Task: estimate the r²SCAN result for Cr2Co5Ir in Amm2.
Answer: states at the Fermi level per eV per atom of its element (Cr 3d) 0.42, states at the Fermi level per eV per atom of its element (Co 3d) 0.57 and states at the Fermi level per eV per atom of its element (Ir 5d) 0.30

Q: What does r²SCAN give for ordered Zr₀.₅Ti₁.₅Sb in Pmc2₁?
A: The states at the Fermi level per eV per atom of its element (Zr 4d) is 0.60, the states at the Fermi level per eV per atom of its element (Ti 3d) is 0.64, the states at the Fermi level per eV per atom of its element (Sb 5s) is 0.015 and the states at the Fermi level per eV per atom of its element (Sb 5p) is 0.091.

Q: What does r²SCAN give for ZrWCr in Imma?
A: The states at the Fermi level per eV per atom of its element (Zr 4d) is 0.41, the states at the Fermi level per eV per atom of its element (W 5d) is 0.36 and the states at the Fermi level per eV per atom of its element (Cr 3d) is 0.58.

Q: What does r²SCAN give for Ni₂NbGa in P6₃/mmc?
A: The states at the Fermi level per eV per atom of its element (Ni 3d) is 0.58, the states at the Fermi level per eV per atom of its element (Nb 4d) is 0.83, the states at the Fermi level per eV per atom of its element (Ga 4s) is 0.009 and the states at the Fermi level per eV per atom of its element (Ga 4p) is 0.30.

Task: estimate the r²SCAN result for Sc3Ir4Ga in Pmmm.
Answer: states at the Fermi level per eV per atom of its element (Sc 3d) 0.042, states at the Fermi level per eV per atom of its element (Ir 5d) 0.17, states at the Fermi level per eV per atom of its element (Ga 4s) 0.019 and states at the Fermi level per eV per atom of its element (Ga 4p) 0.042

Task: estimate the r²SCAN result for LaCuGe₂ in Cmcm.
Answer: states at the Fermi level per eV per atom of its element (La 5d) 0.33, states at the Fermi level per eV per atom of its element (La 4f) 0.082, states at the Fermi level per eV per atom of its element (Cu 3d) 0.090, states at the Fermi level per eV per atom of its element (Ge 4s) 0.043 and states at the Fermi level per eV per atom of its element (Ge 4p) 0.22

Task: estimate the r²SCAN result for Ca₂FePt₃Ge₄ in P-4m2.
Answer: states at the Fermi level per eV per atom of its element (Ca 3d) 0.23, states at the Fermi level per eV per atom of its element (Fe 3d) 1.01, states at the Fermi level per eV per atom of its element (Pt 5d) 0.26, states at the Fermi level per eV per atom of its element (Ge 4s) 0.060 and states at the Fermi level per eV per atom of its element (Ge 4p) 0.30

Task: estimate the r²SCAN result for ScMoNi₆ in Pmm2.
Answer: states at the Fermi level per eV per atom of its element (Sc 3d) 0.27, states at the Fermi level per eV per atom of its element (Mo 4d) 1.26 and states at the Fermi level per eV per atom of its element (Ni 3d) 0.60